{"formula": "beta-FeNaO₂", "xc": "MS2", "computed least direct gap [eV]": 2.38}
{"formula": "calcite-type ScBO₃", "sg": "R3̄c, no. 167", "case": "Mg at the Sc position (MgSc)", "xc": "DD-RSH-CAM", "remark": "further charges may be stable", "transition level above valence band (0/-1) [eV]": 2.04, "transition level below conduction band (0/-1) [eV]": 6.34}
{"formula": "TaScO₄", "sg": "Pnc2, no. 30", "xc": "r²SCAN", "shear modulus [GPa]": 79.3, "Young's modulus [GPa]": 208, "Poisson ratio": 0.31, "density [g/cm³]": 6.89, "hydrostatic bulk modulus [GPa]": 185, "universal anisotropy index": 0.35}
{"formula": "Sn₂Pb₄Se₅Te", "sg": "P3m1, no. 156", "case": "neutral Se-on-Sn antisite (SeSn) (site 2 of 2), 36-atom supercell, referenced to the pure elements", "xc": "GGA-PBEsol", "formation energy [eV]": 1.81}
{"formula": "GaTaZr", "sg": "Fmmm, no. 69", "xc": "r²SCAN", "states at the Fermi level [per eV per atom]": 0.42}
{"formula": "Sn3O4", "sg": "P42/mbc", "case": "Cl on O's site, site 8g at 0.33 0.83 0.25", "xc": "r2SCAN with HSE06 band edges", "remark": "further charges may be stable", "zero phonon line (hole capture at charge -1) [eV]": 1.54, "classical barrier to nonradiative capture (hole capture at charge -1) [eV]": 0.03}
{"formula": "SnPt₂SiSe₂", "sg": "P2₁, no. 4", "case": "temperature: 900, bands: hse06, carriers: holes, doping: 19", "xc": "AMSET without the carriers' screening of phonons (r2SCAN's bands fitted to HSE06's, with spin-orbit coupling)", "Seebeck coefficient with 10¹⁹ holes per cm³ at 900 K by AMSET [μV/K]": 432, "peak power factor with holes at 900 K by AMSET along the best axis [μW/(cm K²)]": 81.9, "ratio of the best axis's peak power factor with holes at 900 K by AMSET to the worst axis's at that doping": 1.9}
{"formula": "Al₂Sr₃O₆", "sg": "R3̄, no. 148", "xc": "diffusion Monte Carlo on cohesion (with LDA's fixed nodes, against r2SCAN)", "correction by diffusion Monte Carlo to the cohesive energy [eV per atom]": -0.07}
{"formula": "Ba2BN2F", "sg": "Pnma", "case": "C on N's site, site 4c at 0.31 0.25 0.74, in the growth that favours it most", "xc": "r2SCAN with HSE06 band edges", "formation energy with Fermi level at valence band top (charge 0) [eV]": 1.59, "formation energy with Fermi level at valence band top (charge -1) [eV]": 3.26}
{"formula": "Ti3Si4", "sg": "Cmcm", "xc": "r²SCAN", "magnetic moment [μB/atom]": 0.00}
{"formula": "Al₅PAs₃Sb", "sg": "R3m, no. 160", "xc": "PET-OMat-S (machine-learned potential)", "remark": "without LO-TO splitting", "highest zone-center phonon [cm-1]": 424}
{"formula": "β-Ag₂MoO₄(111) grown on orthorhombic SrGa₂Te₄(010)", "xc": "r2SCAN+rVV10", "work of separation [J/m²]": 1.26, "shortest distance across [Å]": 2.33, "interface dipole [eV]": 1.71}